DFT results

When RbEuO$_2$ (rubidium europium oxide) (#166) is calculated with MS-PBEl, the volume of the unit cell (hexagonal axes) is 221.9 Å³, the number of atoms in the cell is 12 and the volume per atom is 18.49 Å³.
We ran DFT (r2SCAN) on the W-Ni-Rh compound WNi$_3$Rh$_4$ (#51) and found that its unit-cell volume (Z = 2) is 205.9 Å³.
When zirconium tetrachloride (#13) is calculated with PET-MAD-S 1.6+D3(BJ) (machine-learned potential), the volume of the unit cell is 273.8 Å³ and the number of formula units Z is 2.
When KLiAgVTe4 (I-4) is calculated with SCAN+rVV10, the volume of the unit cell (Z = 2) is 508.3 Å³.